{"formula": "CoRhSb2", "sg": "P-3m1", "xc": "r2SCAN meta-GGA", "states at Fermi level with spin-orbit coupling [per eV per atom]": 0.48}
{"formula": "Ba3CaPt", "sg": "Pm-3m, no. 221", "xc": "r2SCAN meta-GGA", "states at Fermi level with spin-orbit coupling [per eV per atom]": 0.67}
{"formula": "Sr3Ni4Sn4", "sg": "I-43m, no. 217", "xc": "r2SCAN meta-GGA", "states at Fermi level with spin-orbit coupling [per eV per atom]": 0.26}
{"formula": "Sc3Pt4In", "sg": "Pmma", "xc": "r2SCAN meta-GGA", "states at Fermi level with spin-orbit coupling [per eV per atom]": 0.43}
{"formula": "Ca3Ag3Sn", "sg": "C2/m, no. 12", "xc": "r2SCAN meta-GGA", "states at Fermi level with spin-orbit coupling [per eV per atom]": 0.48}
{"formula": "Ba2ZnSb", "sg": "Amm2, no. 38", "xc": "r2SCAN+rVV10", "states at Fermi level with spin-orbit coupling [per eV per atom]": 0.46}
{"formula": "Hf2TaFe3", "sg": "P4/mmm, no. 123", "xc": "r2SCAN meta-GGA", "states at Fermi level with spin-orbit coupling [per eV per atom]": 0.50, "cohesive energy with spin-orbit coupling [eV/atom]": 5.68}
{"formula": "HfZr8", "sg": "I4/mmm, no. 139", "xc": "r2SCAN meta-GGA", "states at Fermi level with spin-orbit coupling [per eV per atom]": 1.44, "cohesive energy with spin-orbit coupling [eV/atom]": 5.57}